When O6Sc3Y (P21/m, monoclinic) is calculated with r²SCAN, the bulk modulus is 182 GPa.
When O8V2Zn3 (Cmce, orthorhombic) is calculated with r²SCAN, the bulk modulus is 131 GPa. Experimentally, it has a bulk modulus of 120 GPa (298 K, X-ray diffraction).
We ran PET-OMat-S (machine-learned potential) on MgMnO2 (P4/mmm, tetragonal) (remark: not the ground state) and found that its bulk modulus is 143 GPa.
We ran r²SCAN+rVV10 on C13H14Br2 (P-1) and found that its bulk modulus is 9 GPa.
When Cu2Al2S2TeSe (P1) is calculated with PBEsol, the bulk modulus is 76 GPa.
We ran r²SCAN on In5Ni2Zr4 (P2/m, monoclinic) and found that its bulk modulus is 101 GPa.
We ran r²SCAN on Na23Nb8O32 (P1) and found that its bulk modulus is 69 GPa.
We ran r²SCAN+U on CuFeO3 (Pnma) and found that its bulk modulus is 43 GPa.
When C12H12ClNO3 (P-1) is calculated with r²SCAN+rVV10, the bulk modulus is 14 GPa.
When ReIr (Pmma) is calculated with r²SCAN, the bulk modulus is 402 GPa.
We ran PBEsol on B2C2Mg (Pbcn, orthorhombic) and found that its bulk modulus is 160 GPa.
When LaSnTe3 (C2/m, monoclinic) is calculated with r²SCAN+rVV10, the bulk modulus is 34 GPa.
We ran r²SCAN+U on Mn4O8Sr (C2/m, monoclinic) and found that its bulk modulus is 83 GPa.
We ran PBEsol on shandite-type In2Ni3Se2 and found that its bulk modulus is 88 GPa.
We ran r²SCAN on CuZn4Zr5 (P4/mmm, tetragonal) and found that its bulk modulus is 116 GPa.
We ran r²SCAN on Ta4Ni3B2 (P-62m) and found that its bulk modulus is 235 GPa.
When AgRh2S4 (Fd-3m) is calculated with r²SCAN, the bulk modulus is 108 GPa.
When Al3NiSc3Sn2 (P-62m, hexagonal) is calculated with r²SCAN, the bulk modulus is 89 GPa.
When PtSnZr6 (Pm-3, cubic) is calculated with r²SCAN, the bulk modulus is 118 GPa.
When GeMo2Si3 (Amm2, orthorhombic) is calculated with PET-MAD-S 1.6 (machine-learned potential), the bulk modulus is 184 GPa.
When N5Nb2V3 (P-6m2, hexagonal) is calculated with PET-OMat-S (machine-learned potential), the bulk modulus is 331 GPa.
When Ag2Ba8Zn (C2/m, monoclinic) is calculated with r²SCAN, the bulk modulus is 12 GPa.
We ran r²SCAN on Ir6Ga3Sn2B2 (P-62m) and found that its bulk modulus is 208 GPa.
We ran r²SCAN+rVV10 on Zn4TeSe3 (R3m) and found that its bulk modulus is 63 GPa.